compound & symmetry & system & method & remark & result & measured \\
\hline
Fe$_{11}$Co$_{2}$Pt$_{3}$ & Pm-3m & double counting: fixed, bands: r2scan, kelvin: 600 & r2SCAN+DMFT at 600 K with a fixed double counting & - & magnetic-ion PDOS normalized to the total DOS at the poorer DMFT gap edge (0 when the gap is absent or determined by a wide band) 0.00 %; DMFT lasting moment m averaged over the Fe sites 2.30 μ_B & - \\
Ba2Ca2Bi2Se & I4/mmm & - & r2SCAN+rVV10 & - & EFG V$_{zz}$ (Ba) -8.55 ×10²¹ V/m²; (V$_{xx}$ − V$_{yy}$)/V$_{zz}$ at the Ba site 0.00; Ba quadrupolar coupling magnitude 48.8 MHz; frequency of the uppermost Ba NQR line 24.4 MHz; EFG V$_{zz}$ (Ca) -4.90 ×10²¹ V/m²; (V$_{xx}$ − V$_{yy}$)/V$_{zz}$ at the Ca site 0.14 & - \\
LiBa$_{4}$Sb$_{3}$O$_{12}$ & Im-3m & - & r2SCAN & - & (V$_{xx}$ − V$_{yy}$)/V$_{zz}$ at the Sb site 0.00; Sb quadrupolar coupling magnitude 399 MHz; frequency of the uppermost Sb NQR line 120 MHz & - \\
K$_{2}$La$_{2}$PaSe$_{6}$ & C2/m & - & r2SCAN+rVV10 & - & modulus of the Pa atomic spin moment with SO coupling 0.87 μ_B; total spin mag. moment incl. SO coupling 0.93 μB per formula unit & - \\
β-Al2Te3 & P21/c & - & r2SCAN+rVV10 and r2SCAN & - & average ħω_LO 30 meV & - \\
HfNb$_{2}$Be$_{9}$ & R-3m & - & r2SCAN & - & calculated E$_{gap}$ with SO coupling 0.00 eV & - \\
Sr2FeIrO6 & P21/c & - & r2SCAN+U & - & bulk resistivity times mean free path along the axis where the product is largest 30.2 ×10⁻¹⁶ Ω m²; spin polarization P of the electric current -100 % & - \\
NaInO2 & R-3m & at 300 K & r2SCAN & - & cubic anharmonicity of the forces at classical thermal amplitudes as a percentage of the harmonic term 20; percentage of the inverse lifetime of heat-carrying phonons due to four-phonon collisions 7; tunnelling contribution as a percentage of thermal conductivity 2 & - \\
Rb$_{3}$CeNp$_{3}$S$_{8}$ & R-3m & - & r2SCAN+rVV10 & - & calculated E$_{g}$ (insulating spin channel) 3.13 eV & - \\
CaAuF$_{4}$ & I4/mcm & - & r2SCAN & - & total magnetic moment per atom 0.00 μB/atom & - \\
KTlGa$_{2}$Cl$_{8}$ & R-3 & - & r2SCAN+rVV10 & - & hole effective mass in the ab plane 18 m_e; hole effective mass along the c axis 7.8 m_e & - \\
CsCl-type BaTe & - & - & AFQMC & - & E$_{coh}$ 4.066 eV/atom & BaTe (Fm-3m): cohesive energy = 707 kJ/mol (heats of formation) \\
PtPHSe & Pc & - & r2SCAN & - & average volume per atom 18.3 Å^3/atom & - \\
CaLaPt$_{5}$Ge$_{2}$ & P4/mmm & - & r2SCAN & - & first-neighbor distance r(Pt–Ge) 2.46 Å; first-neighbor distance r(La–Pt) 3.02 Å; distance between nearest platinum atoms 3.02 Å; first-neighbor distance r(Ca–Pt) 3.26 Å & - \\
BaInSb & Cm & - & r2SCAN+rVV10 & - & average volume per atom 34.8 Å^3/atom & - \\
LaIrGeP & P4/nmm & - & r2SCAN & - & interband contribution to ε$_{2}$ at 3 eV 12; interband contribution to ε$_{2}$ at 5 eV 10 & - \\
Ba2O(SO4) & C2/m & - & r2SCAN & - & bulk modulus 36 GPa & - \\
Mn$_{2}$PdPt$_{3}$ & Pmc2$_{1}$ & - & r2SCAN & - & EFG V$_{zz}$ (Pd) -2.93 ×10²¹ V/m²; (V$_{xx}$ − V$_{yy}$)/V$_{zz}$ at the Pd site 0.43; Pd quadrupolar coupling magnitude 46.8 MHz; frequency of the uppermost Pd NQR line 13.6 MHz & - \\
NiCaP2O7 & P-1, #2 & (001) facet, terminated by a half layer of O over a half layer of O and Ca, from the bulk band edges & r2SCAN+U & - & surface ionisation energy 8.50 eV & - \\
wurtzite ZnTe & P63mc & interstitial H & the study of a defect (r2SCAN, against HSE06's band edges) & - & formation energy of the defect with the Fermi level at mid-gap, under growth conditions that favour it 2.13 eV & - \\
tetragonal Ni$_{4}$TmP$_{2}$ & P4$_{2}$/mnm & - & r2SCAN & - & elastic constant C$_{11}$ 268 GPa; elastic constant C$_{12}$ 136 GPa; elastic constant C$_{13}$ 148 GPa; elastic constant C$_{33}$ 299 GPa; elastic constant C$_{44}$ 102 GPa; elastic constant C$_{66}$ 93.8 GPa & - \\
SrAgSF & P4/nmm & missing S atom & r2SCAN with HSE06 band edges & further charges may be stable; The perfect crystal gains by a distortion that a defect or a carrier set off in another calculation, so it is probably unstable at 0 K, and these numbers are for the undistorted form & number of unpaired electrons per defect of charge +2 0.00; number of unpaired electrons per defect of charge +1 1; number of unpaired electrons per defect of charge 0 0.00 & - \\
ordered LiBaSb$_{0.5}$As$_{0.5}$ & P-6m2 & Ba-on-Li antisite, Wyckoff site 1a, (x, y, z) = (0, 0, 0), atomic chemical potentials minimizing the defect formation energy & r2SCAN+rVV10 with HSE06 band edges & - & E$_{form}$ (E$_{F}$ at midgap) 0.83 eV & - \\
MoSeS & P-3m1 & Ni on Mo's site, in the growth that favours it most & r2SCAN+rVV10 with HSE06 band edges & further charges may be stable & defect formation energy at the valence band maximum (q = -4) 7.42 eV & - \\